orthorhombic BaCaSnBi (space group Pmmm) / r2SCAN / density ρ 6.167 g/cc / average nearest-neighbor distance 3.570 Å / mean interatomic distance between calcium and its 12 nearest neighbouring atoms 3.647 Å / mean interatomic distance between barium and its 12 nearest neighbouring atoms 3.647 Å
orthorhombic NaH<sub>2</sub>N (space group Pmmn) / r2SCAN / density ρ 1.719 g/cc / average nearest-neighbor distance 1.367 Å / lattice constant a 3.339 Å / lattice constant b 3.929 Å / cell length c 5.745 Å / mean interatomic distance between sodium and its 11 nearest neighbouring atoms 2.567 Å [experiment: NaH2N (Fddd): density 1.39 g/cm³ (298 K)]
cubic NbOsAs (space group F-43m) / r2SCAN / density ρ 11.10 g/cc / decomposition energy ΔE<sub>d</sub> (compound minus competing phases) 110 meV/atom / E<sub>coh</sub> 6.23 eV/atom
YZnGaO4 (space group P21/c) / r2SCAN / density ρ 5.60 g/cc / decomposition energy ΔE<sub>d</sub> (compound minus competing phases) 42 meV/atom / E<sub>coh</sub> 5.42 eV/atom